Computed values

Task: estimate the r2SCAN result for shandite-type Rh$_{3}$Sn$_{2}$S$_{2}$.
Answer: unit-cell volume (hexagonal axes, Z = 3) 373.4 Å³

Q: What does LDA give for Zr$_{3}$C$_{2}$ in P6$_{3}$/mmc, no. 194?
A: The unit-cell volume (10 atoms) is 150.8 Å³.